DFT results

| crystal | symmetry | method | remark | result |
|---|---|---|---|---|
| calcium hafnium oxide | R3c | r2SCAN meta-GGA | - | unit cell volume (hexagonal axes) 390.3 Å³; number of atoms in the cell 30; volume per atom 13.01 Å³ |
| potassium gadolinium chloride (KGdCl4) | P-1 | r²SCAN+rVV10 | - | volume of the conventional unit cell 327.2 Å³; number of atoms in the cell 12 |
| C18H10F2N2O4 | P-1 | HSE06+D3(BJ) | - | volume of the conventional unit cell 362.9 Å³; number of atoms in the cell 36; volume per atom 10.08 Å³ |
| PtSc2ThSrGeN | P4/nmm | r2SCAN meta-GGA | - | volume of the unit cell (Z = 2) 303.0 Å³; volume per atom 21.64 Å³ |
| BaSr2Pd6Sn3 intermetallic | C2/m | DFT (PBEsol) | - | unit cell volume 574.7 Å³; number of atoms in the cell 24 |
| orthorhombic barium vanadium trisulfide | Cmc21 | r2SCAN meta-GGA | - | unit cell volume (Z = 4) 466.8 Å³ |
| W2AgNi | Pmmm | DFT (PBE) | - | volume of the conventional unit cell (4 atoms) 60.21 Å³; volume per atom 15.05 Å³ |
| KLaBe2Si2 | P-3m1 | r2SCAN meta-GGA | - | unit cell volume (Z = 1) 134.8 Å³ |
| beta-disodium diuranate | - | r²SCAN+rVV10 | - | volume of the conventional unit cell (44 atoms) 629.6 Å³ |
| InBr | Cmcm | DFT-LDA | - | unit cell volume (Z = 4) 232.7 Å³ |
| Co2Ir intermetallic | P-6m2 | PET-OMat-S (machine-learned potential) | not the ground state | volume of the conventional unit cell (Z = 2) 74.27 Å³ |
| yttrium aluminum sulfide (YAlS3) | Pnma | r2SCAN meta-GGA | - | volume of the unit cell (20 atoms) 384.6 Å³; volume per atom 19.23 Å³ |
| aluminum gallium phosphide (AlGa2P3) | Cmc21 | MACE-MPA-0 (machine-learned potential) | - | cell volume (Z = 4) 503.0 Å³ |
| barium cerium molybdenum oxide (Ba2CeMoO6) | P4/mnc | r²SCAN+U | - | unit cell volume (20 atoms) 309.4 Å³ |
| Mn5Si4O14 | P-1 | r²SCAN+U | - | unit-cell volume (46 atoms) 583.3 Å³ |
| SnSiGe2 | Cm | r2SCAN meta-GGA | - | unit-cell volume 591.7 Å³; number of formula units Z 6; volume per atom 24.66 Å³ |
| Ba6NaCd2In3 intermetallic | Immm | N12 | - | unit cell volume (Z = 2) 920.3 Å³; volume per atom 38.35 Å³ |
| InGaAsSb | R3m | DFT (PBE) | - | cell volume V (hexagonal axes) 361.1 Å³; number of atoms in the cell 12; volume per atom 30.09 Å³ |
| Co3CuAl4 intermetallic | P3m1 | rVV10 | - | unit cell volume (8 atoms) 105.7 Å³ |
| Ti2SnO6 | P-31m | r²SCAN+U | - | cell volume V 97.02 Å³; number of atoms in the cell 9 |
| HgZn3Be8Se12 | Cm | r²SCANh | - | unit cell volume 928.8 Å³; number of atoms in the cell 48 |
| InAlSe2 | P-1 | PET-OMat-S (machine-learned potential) | - | unit-cell volume (8 atoms) 235.5 Å³; volume per atom 29.44 Å³ |
| Y2Si3 | Fdd2 | r2SCAN meta-GGA | - | cell volume (Z = 8) 776.2 Å³ |
| Ba3Mg3In2Ga intermetallic | P-62m | PET-MAD-S 1.6 (machine-learned potential) | - | cell volume 293.7 Å³; number of formula units Z 1; volume per atom 32.63 Å³ |